Simulation summary

formula & space group & system & theory & r2SCAN electronic specific heat coefficient γ, including any spin-orbit correction [mJ/(mol K²)] \\
\hline
Ti₂Nb₃B₂ & Pmmn & spin-orbit: if heavy & r2SCAN with the coupling to phonons & 24.98 \\
CoBe₄ & I4/m & spin-orbit: if heavy & r2SCAN with the coupling to phonons & 3.89 \\